formula  space group  method  result
Bi₇Te  P-3m1  r²SCAN+rVV10  unit cell volume (Z = 6) 1695 Å³
InSc₂TlS₄  P-6m2  r²SCAN+rVV10  volume of the conventional unit cell (8 atoms) 181.0 Å³; volume per atom 22.62 Å³
BaSrAgB2S6  Cm  DFT (PBEsol)  cell volume 473.4 Å³; number of formula units Z 2
Sr2CoSe4  P21/c  DFT (r2SCAN)  unit cell volume (Z = 10) 1763 Å³
NbTiCAs  P-6m2  r²SCAN-L  unit cell volume (Z = 2) 110.7 Å³
TiMg₂PN₄  Fmm2  DFT (PBEsol)  unit cell volume (32 atoms) 362.4 Å³
Cr₃VB₂  Fmm2  rVV10  cell volume 233.9 Å³; number of atoms in the cell 24; volume per atom 9.748 Å³
TiCrO₄  I4₁md  r²SCANh  cell volume V (24 atoms) 235.7 Å³; volume per atom 9.820 Å³
Ir2ZnAl  Fm-3m  DFT (r2SCAN)  cell volume 215.0 Å³; number of formula units Z 4; volume per atom 13.44 Å³
Ba24Mo7SeO48  P-1  r²SCANh  conventional cell volume (80 atoms) 1330 Å³; volume per atom 16.63 Å³
KSbSe₂  C2/c  optB86b-vdW  volume of the conventional unit cell (Z = 4) 515.7 Å³
Be₇Zn₇Se₁₀S₄  Cc  DFT (r2SCAN)  cell volume 2115 Å³; number of formula units Z 4